{"compound": "orthorhombic In3AlP3As", "space_group": "Amm2", "method": "DFT (PBEsol)", "volume of the conventional unit cell [Å³]": 395.1, "number of atoms in the cell": 16, "volume per atom [Å³]": 24.69}
{"compound": "HfNi", "space_group": "P4/nmm", "method": "r2SCAN meta-GGA", "volume of the conventional unit cell (4 atoms) [Å³]": 64.19}
{"compound": "orthorhombic RhSbSe2S", "space_group": "Pnma", "method": "r2SCAN+rVV10", "volume of the conventional unit cell (Z = 4) [Å³]": 437.0}
{"compound": "triclinic CsZnBP2O8", "space_group": "P-1", "method": "r2SCAN meta-GGA", "volume of the conventional unit cell [Å³]": 374.7, "number of atoms in the cell": 26, "volume per atom [Å³]": 14.41}
{"compound": "rhombohedral Zr7C3N4", "space_group": "R-3m", "method": "PET-MAD-S 1.6 (machine-learned potential)", "volume of the conventional unit cell (hexagonal axes, Z = 3) [Å³]": 528.6, "volume per atom [Å³]": 12.59}
{"compound": "NaAuSe", "space_group": "P4/nmm", "method": "DFT (PBEsol)", "volume of the conventional unit cell (6 atoms) [Å³]": 125.6}
{"compound": "hexagonal Y2ScGa6", "space_group": "P6/mmm", "method": "TM", "remark": "doubtful: it relaxed to a cell whose proportions differ from the given one's by over 8%", "volume of the conventional unit cell [Å³]": 172.2, "number of formula units Z": 1, "volume per atom [Å³]": 19.13}
{"compound": "monoclinic NiCr2S4", "space_group": "C2/m", "method": "r2SCAN meta-GGA", "volume of the conventional unit cell (14 atoms) [Å³]": 226.0}
{"compound": "wurtzite InSb", "space_group": "P63mc", "method": "SevenNet-l3i5 (machine-learned potential)", "volume of the conventional unit cell [Å³]": 146.3, "number of atoms in the cell": 4, "volume per atom [Å³]": 36.58}
{"compound": "monoclinic TlCr3O8", "space_group": "C2/m", "method": "r2SCAN+U", "volume of the conventional unit cell [Å³]": 365.3, "number of atoms in the cell": 24}
{"compound": "monoclinic MgSnSiO5", "space_group": "Cc", "method": "DFT (PBEsol)", "volume of the conventional unit cell [Å³]": 381.5, "number of formula units Z": 4, "volume per atom [Å³]": 11.92}
{"compound": "monoclinic LiMgZnBeScSe5", "space_group": "Pm", "method": "r2SCAN meta-GGA", "volume of the conventional unit cell [Å³]": 423.6, "number of formula units Z": 2}